r2SCAN, for its lowest face run on W₉Ru₂PtC₈ [P-6m2, no. 187] finished: γs = 1.89 J/m^2, work function = 4.78 eV